We ran DFT-r2SCAN on Bi₂GaInBa₂ (space group Pm) and found that its conventional cell volume is 215.9 Å³ and its number of formula units Z is 1.
When Ga₂AuZr (space group P4/mmm) is calculated with DFT (LDA), the conventional cell volume (4 atoms) is 66.72 Å³.
We ran PET-OMat-S (machine-learned potential) on InScZnSSe₃ (space group P1) and found that its conventional cell volume is 194.5 Å³, its number of atoms in the cell is 7 and its volume per atom is 27.79 Å³.
When HfVMoGa4 (space group I-4m2) is calculated with r²SCAN+SOC, the conventional cell volume is 217.0 Å³ and the number of atoms in the cell is 14.